At the DFT-r2SCAN level, Ti$_{2}$C (space group Pbcn) shows an E$_{hull}$ of 67 meV per atom, an atomisation energy per atom of 6.35 eV atom⁻¹, a N(E$_{F}$) of 0.64 per eV per atom, a bare electronic specific heat coefficient γ of 4.50 mJ/(mol K²) and a mass density of 4.58 g/cm³.
According to DFT-r2SCAN, Ag$_{3}$Sn with 4 of 18 Ag atoms replaced by Pd and 1 of 6 Sn atoms by Sb (remark: it fails the test of stability) has a relative volume of formation of -7.01 %, an enthalpy of formation of -0.135 eV/atom and an energy above competing phases of 0.062 eV/atom.
According to DFT-PBEsol, NiAu3In8 (space group Pm-3m) has a directionally averaged linear coefficient of thermal expansion (CTE) at room temperature of 16.50 ×10⁻⁶ K⁻¹, a Grüneisen coefficient at a temperature of 300 K of 2.061, a molar heat capacity at constant pressure and 300 K of 304.0 J/(mol K) and a 298.15 K entropy of 535.2 J/(mol K).
According to r2SCAN, harmonic, CoMn$_{4}$N$_{5}$ (space group I4/m) has an upper-to-lower edge frequency ratio of the lowest phonon band gap (r2SCAN, 1 if no gap) of 1, a ZPVE (r²SCAN) of 60.6 meV per atom, a harmonic vibrational entropy at 298 K from r2SCAN of 184 J/(mol K) and a volumetric heat capacity at 298 K in the harmonic approximation (r2SCAN) of 3.76 MJ/(m³·K).